Calculated properties

rutile SnO2 (P42/mnm)
functional: DFT-r2SCAN
cell volume V (Z = 2): 72.60 Å³

rock-salt CrC
functional: DFT-r2SCAN
cell volume V (8 atoms): 70.86 Å³

AuBi2Sb2 (Aea2, #41)
functional: MACE-MPA-0 (machine-learned potential)
cell volume V (20 atoms): 575.9 Å³
volume per atom: 28.80 Å³

Be2GeSe4 (I-4, #82)
functional: r2SCAN+rVV10
cell volume V (14 atoms): 284.9 Å³
volume per atom: 20.35 Å³

Nd2PdO4 (I4/mmm, #139)
functional: DFT-PBE
cell volume V (Z = 2): 201.4 Å³

Hf5Ga2C3 (R-3m, #166)
functional: DFT-r2SCAN
cell volume V (hexagonal axes, 30 atoms): 462.9 Å³

BaWO3 (Pm-3m, #221)
functional: DFT-PBEsol
cell volume V: 65.16 Å³
number of formula units Z: 1

ScIn2GaN4 (Pmm2, #25)
functional: DFT-r2SCAN
cell volume V: 92.50 Å³
number of formula units Z: 1
volume per atom: 11.56 Å³

Nb5S2 (I4/mmm, #139)
functional: rev-vdW-DF2
cell volume V: 236.7 Å³
number of formula units Z: 2

CrNi6Al (P4/mmm, #123)
functional: DFT-PBE
cell volume V: 89.61 Å³
number of atoms in the cell: 8
volume per atom: 11.20 Å³

CdZnSe2 (P3m1, #156)
functional: DFT-PBEsol
cell volume V: 303.6 Å³
number of atoms in the cell: 12
volume per atom: 25.30 Å³

fcc Pt
functional: DFT-r2SCAN
cell volume V (4 atoms): 61.30 Å³

WTaAl10 (P312, #149)
functional: PET-OMat-S (machine-learned potential)
cell volume V: 190.0 Å³
number of atoms in the cell: 12

cubic CdSe (F-43m, #216)
functional: DFT-r2SCAN
cell volume V (8 atoms): 231.2 Å³

Sr2Zn3O5 (Immm, #71)
functional: DFT-r2SCAN
cell volume V: 258.2 Å³
number of atoms in the cell: 20

KI (Fm-3m, #225)
functional: r2SCAN+rVV10
cell volume V: 343.8 Å³
number of atoms in the cell: 8
volume per atom: 42.97 Å³

Ga3Al5PAs7 (Pm)
functional: DFT-PBEsol
cell volume V: 360.2 Å³
number of formula units Z: 1

Ba2MgF6 (Fm-3m, #225)
functional: DFT-HSE06
cell volume V: 541.4 Å³
number of formula units Z: 4

Chevrel-phase AgMo6S8
functional: r2SCAN+rVV10
cell volume V (hexagonal axes): 808.6 Å³
number of atoms in the cell: 45
volume per atom: 17.97 Å³

Y2NbB6 (P6/mmm, #191)
functional: DFT-r2SCAN
cell volume V: 98.82 Å³
number of atoms in the cell: 9

Fr2TlInI6 (Fm-3m)
functional: DFT-r2SCAN
cell volume V: 1944 Å³
number of atoms in the cell: 40

Au3Ag4Cu2Sn3 (P3m1, #156)
functional: DFT-PBEsol
cell volume V: 215.7 Å³
number of atoms in the cell: 12

NbSe3 (P21/m)
functional: r2SCAN+rVV10
cell volume V: 522.0 Å³
number of formula units Z: 6

YbCl2 (Pbca, #61)
functional: r2SCAN+rVV10
cell volume V (24 atoms): 579.6 Å³